{"formula": "hexagonal Ni₃Cu₃Ta₂", "sg": "P-6m2", "xc": "MACE-MPA-0 (machine-learned potential)", "volume of the conventional unit cell (Z = 1) [Å³]": 102.9}
{"formula": "monoclinic Li₄RbCsCl₆", "sg": "C2/m", "xc": "PET-OMAD-S (machine-learned potential)", "cell volume [Å³]": 554.0, "number of atoms in the cell": 24}
{"formula": "monoclinic KBICl₃", "sg": "P2₁", "xc": "r2SCAN+rVV10", "unit-cell volume [Å³]": 339.5, "number of atoms in the cell": 12}
{"formula": "Sc6Ti6Ta4C15", "sg": "Im-3m", "xc": "r2SCAN meta-GGA", "cell volume (Z = 2) [Å³]": 712.4}
{"formula": "monoclinic Hg₆S₂SeTe₃", "sg": "Cm", "xc": "DFT-LDA", "unit-cell volume (24 atoms) [Å³]": 709.1}
{"formula": "MoVSe4", "sg": "P-6m2", "xc": "rev-vdW-DF2", "volume of the conventional unit cell (Z = 1) [Å³]": 121.6}
{"formula": "monoclinic RhSbAs", "sg": "P2₁/c", "xc": "r2SCANh", "cell volume (12 atoms) [Å³]": 233.8}
{"formula": "trigonal NaB₂H₈", "sg": "P-3m1", "xc": "r2SCAN meta-GGA", "unit-cell volume [Å³]": 99.11, "number of atoms in the cell": 11}
{"formula": "cubic Hg₄SeS₃", "sg": "P-43m", "xc": "r2SCAN meta-GGA", "unit cell volume (8 atoms) [Å³]": 215.0, "volume per atom [Å³]": 26.88}
{"formula": "tetragonal Zn₄CsP₂As", "sg": "P4/mmm", "xc": "DFT (PBEsol)", "volume of the unit cell [Å³]": 170.7, "number of atoms in the cell": 8, "volume per atom [Å³]": 21.34}
{"formula": "Y2Ir3ZnGa4", "sg": "P-4m2", "xc": "r2SCAN meta-GGA", "volume of the conventional unit cell (Z = 1) [Å³]": 178.5}
{"formula": "trigonal selenium", "xc": "rev-vdW-DF2", "unit-cell volume (3 atoms) [Å³]": 75.68}